Computed values

compound & space group & theory & result \\
\hline
Ag$_4$FeHf & F$\bar{4}$3m, no. 216 & HISS & unit cell volume (24 atoms) 441.5 Å³ \\
Bi$_3$RbCs & Fmmm, no. 69 & PBEsol & unit cell volume (40 atoms) 1733 Å³; volume per atom 43.33 Å³ \\
Ga$_2$MnV$_2$ & C2/m, no. 12 & r²SCAN & unit cell volume 140.0 Å³; number of formula units Z 2 \\
Mo$_2$Ta$_2$O$_{11}$ & R$\bar{3}$m, no. 166 & r²SCAN+rVV10 & unit cell volume (hexagonal axes, 45 atoms) 686.2 Å³ \\
Cd$_5$MgSe$_2$Te$_4$ & P3m1, no. 156 & PET-OMat-S (machine-learned potential) & unit cell volume 406.0 Å³; number of formula units Z 1 \\
CdZn$_3$Pt$_4$La$_3$ & Cm, no. 8 & PBEsol & unit cell volume 448.9 Å³; number of formula units Z 2 \\
Ti$_2$Hf$_2$P & P$\bar{3}$m1, no. 164 & HSE06 & unit cell volume (Z = 1) 95.85 Å³; volume per atom 19.17 Å³ \\
Ni$_2$Al$_2$Co$_2$TaTi & Cm, no. 8 & PBEsol & unit cell volume 405.3 Å³; number of atoms in the cell 32 \\
Ti$_4$CaSrBa$_2$O$_{12}$ & I4/mmm, no. 139 & PET-OMat-S (machine-learned potential) & unit cell volume 502.5 Å³; number of atoms in the cell 40 \\
In3V3N8 & Pm & MACE-MPA-0 (machine-learned potential) & unit cell volume 209.1 Å³; number of formula units Z 1 \\
HfSc$_2$Mg & R$\bar{3}$m, no. 166 & PET-OMat-S (machine-learned potential) & unit cell volume (hexagonal axes) 283.5 Å³; number of formula units Z 3; volume per atom 23.62 Å³ \\
WV & Cmme, no. 67 & PET-OMAD-S (machine-learned potential) & unit cell volume 115.3 Å³; number of formula units Z 4 \\